Computed values

At the DFT (r2SCAN) level, TaWAl6 (space group P4/mmm) shows an imaginary part of the interband dielectric function at 0.5 eV of 43, an imaginary part of the interband dielectric function at 0.75 eV of 19, an imaginary part of the interband dielectric function at 1 eV of 12, an imaginary part of the interband dielectric function at 1.25 eV of 8.6, an imaginary part of the interband dielectric function at 1.5 eV of 8.6 and an imaginary part of the interband dielectric function at 2 eV of 26.
At the r²SCAN+rVV10 level, WMo2Te2Se4 (space group P3m1) shows an E(VB) − E(VB−1) of 0.52 eV.
At the hybrid DFT (HSE06) level, rutile TiO2 (space group P42/mnm) shows a computed energy band gap of 3.44 eV. In the lab, TiO2 (P42/mnm) shows a band gap of 3.0 eV (rutile, bulk).
According to DFT (r2SCAN), SrCu2 (space group I41/amd) has a computed energy band gap of 0.00 eV.